Simulation summary

With r2SCAN+rVV10, we obtain for SiCl4 (silicon(IV) chloride) (#14) an elastic constant (C46) of -0.5 GPa. With DFT (r2SCAN), we obtain for Cs2MgCdAs2 (#115) an electron effective mass of 0.20 m_e.